Calculated properties

1. Cu3In (Pmmn): r²SCAN+rVV10 volume 13.6 Å³ per atom
2. Pca21 HfO2(100) on P63mc CdS(11-20): r²SCAN+rVV10 with HSE06 band edges valence offset (film less substrate) -1.76 eV, conduction offset (film less substrate) 2.09 eV
3. amorphous Zr$_{0.54}$La$_{0.31}$Hf$_{0.15}$O$_{1.845}$: r²SCAN+rVV10 (remark: a learned potential made the glass) harmonic heat capacity (500 K) 0.434 J/(g K), harmonic heat capacity (600 K) 0.446 J/(g K)
4. hexagonal ZrNbN$_2$ (P6$_3$/mmc): DFT-r2SCAN root-mean-square Fermi velocity 4.52 10⁵ m/s, plasma frequency along a 4.58 eV, plasma frequency along b 4.58 eV, plasma frequency along c 5.45 eV, ratio of the highest to the lowest plasma frequency 1.19
5. (010)-oriented monoclinic Mg$_4$Zn$_3$O$_7$ surface (C2/m): DFT-r2SCAN surface energy 0.98 J/m²
6. Mg2Zn2SeTe3 (P-4m2), +1.5% shear strain between [100] and [001]: DFT-PBEsol lowest optical phonon at the zone centre (negative if imaginary) 36.69 cm⁻¹
7. yttrium bromide, neutral Br on the Y site (Br$_{Y}$) in a sheet, 32-atom cell: HSEsol calculated widest gap near the Fermi level 3.098 eV, calculated gap between filled and empty levels 0.673 eV, net spin moment of the cell 2 μB, largest spin moment on one atom 0.715 μB
8. orthorhombic Y$_3$Sc (Cmcm): DFT-r2SCAN nearest neighbours (Sc–Sc) 3.49 Å, nearest neighbours (Y–Sc) 3.49 Å, nearest neighbours (Y–Y) 3.51 Å
9. orthorhombic V$_6$Mn$_5$Ni (Immm): DFT-r2SCAN magnetisation 0.072 T, spin polarisation at Fermi level -12 %
10. monoclinic Mo$_9$Pt$_2$Ag (P2/m), substitutional W impurity at the Mo site (W$_{Mo}$) (site 2 of 4), 1 in 18: r²SCAN+rVV10+SOC (remark: doubtful: it includes the strain energy of another functional's geometry) substitution energy 0.20 eV
11. Fm-3m CaTe(100) on P-3m1 CaCd2Sb2(10-11): r²SCAN+rVV10 with HSE06 band edges valence offset (film less substrate) -1.19 eV, conduction offset (film less substrate) 0.25 eV
12. triclinic Y(HSO$_4$)$_3$·H$_2$O (P$\bar{1}$): DFT-r2SCAN electron density of states mass 5.7 m_e, effective density of conduction states at 300 K 3.5e+20 per cm³, distance to the next conduction band 0.01 eV, hole mass 21 m_e, hole density of states mass 16 m_e, effective density of valence states at 300 K 1.6e+21 per cm³